## glassy PTe3Se6
r²SCAN+rVV10 results
remark: a learned potential made the glass; this method failed its lab check; its conductivities tend to be low
Allen–Feldman thermal conductivity κ_AF at 300 K: 0.132 W/(m·K)
thermal diffusivity D at T = 300 K: 0.106 mm²/s